Calculated properties

1. CuSeS3 in P2_1: r²SCAN+rVV10 conventional cell volume (Z = 16) 1677 Å³, volume per atom 20.96 Å³
2. CaCuF6 in R-3: r²SCAN+D3(BJ)-ATM conventional cell volume (hexagonal axes) 304.1 Å³, number of atoms in the cell 24, volume per atom 12.67 Å³
3. HfGe in F-43m: rev-vdW-DF2 conventional cell volume 225.5 Å³, number of formula units Z 4
4. bcc Fe in Im-3m: r²SCAN conventional cell volume (2 atoms) 23.48 Å³, volume per atom 11.74 Å³